DFT results

* Sn2Si3Ge5 [C2]: PET-MAD-S 1.6 (machine-learned potential) unit cell volume 480.2 Å³, number of formula units Z 2, volume per atom 24.01 Å³
* LiZr2S4 [C2/m]: r2SCAN meta-GGA unit cell volume 287.0 Å³, number of formula units Z 2